Formula  Space group  Case  expt.  Functional  Remark  Formation enthalpy [eV/atom]
Mg5CdO6  C2/m  -  -  r²SCAN  -  -2.63
HgxPd1−xSe (x = 0.867)  F-43m  statistically disordered mixed crystal  -  r2SCAN+rVV10  -  -0.17
Sc3O3N  P21/m  -  -  r²SCAN  -  -3.29
C4H9Cl2F3O3PTeSb  P21/c  -  -  HSE06+D3(BJ)  -  -0.67
VFe2Pd6  Fmmm  -  -  PBEsol  doubtful  -0.18
A-type cerium sesquioxide  -  -  formation enthalpy -1796.2 kJ/mol (298 K)  revPBE+D3  -  -3.22
Cs2CdBr4 (dicesium cadmium tetrabromide)  Pnma  -  -  r2SCAN+rVV10  -  -1.64
MgNbOsAl  F-43m  -  -  r²SCAN  -  -0.38
SrZnW2O8  I-4  -  -  HSE06  doubtful: it includes the strain energy of another functional's geometry  -2.19
BaCuSiTe3  Pc  -  -  r2SCANh  -  -0.85
Hf3Ti3In2  C222  -  -  r2SCAN+D3(BJ)-ATM  -  -0.17
La2BiS  R-3m  -  -  r²SCAN  -  -1.80
Sc2ZnAl  P4/mmm  -  -  AM05  doubtful: it includes the strain energy of another functional's geometry  -0.42
NiCuTe  F-43m  -  -  r²SCAN  doubtful: it includes the strain energy of another functional's geometry  -0.08
ScNiAg3Bi3  Pmm2  -  -  r2SCAN+rVV10  -  -0.23
Hf2Zr4In3N3  C2/c  -  -  r²SCAN  -  -1.20
CuCAsS  R3m  -  -  mBEEF  -  0.68
HfZrCr2Mo2  Imm2  -  -  PET-OMat-S (machine-learned potential)  -  -0.09
Ba6IrPtAg2  R3  -  -  r²SCAN  -  -0.32
Hg4TeSe3  I-42m  -  -  r2SCAN+rVV10  -  -0.21
WxV1−xS2 (x = 0.65)  R3m  statistically disordered mixed crystal  -  r2SCAN+rVV10  -  -0.95
SnGe2SSeTe  Cm  -  -  HSE06  doubtful: it relaxed to a cell whose proportions differ from the given one's by over 8%  -0.19
CsKVCl6  Cm  -  -  r2SCAN+U+rVV10  -  -1.76
In2SiO5  Pnnm  -  -  r²SCAN  -  -2.23
HfTi3CN3  Pm-3m  -  -  r²SCAN  -  -1.71
PdAu2InSb2  P-4m2  -  -  TPSS  doubtful: it includes the strain energy of another functional's geometry  0.01
CsTlHgBr4  P21/m  -  -  r2SCAN+rVV10  -  -1.10
HfTeH2  Pmn21  -  -  r²SCAN  -  -0.60
CsRbLi4Sb2  Pmm2  -  -  SevenNet-l3i5+D3(BJ) (machine-learned potential)  doubtful: it relaxed to a cell whose proportions differ from the given one's by over 8%  -0.55
TiNbO4  P-1  -  -  r2SCAN+U  -  -3.12
Hf9W4Co  P63/mmc  -  -  r²SCAN  -  -0.11
La2MgMnO6  R-3  -  -  r²SCAN  -  -3.19